First-principles data

glassy boron-carbon-nitrogen (60 at.% B, 10 at.% C and 30 at.% N, mass density 2.279 g cm⁻³) by r²SCAN+rVV10 (remark: a learned potential made the glass) → pressure P -1.8 GPa
glassy C7H3 (mass density 2.675 g cm⁻³) by r²SCAN+rVV10 (remark: a learned potential made the glass; the glass is under strong stress) → pressure P 23.2 GPa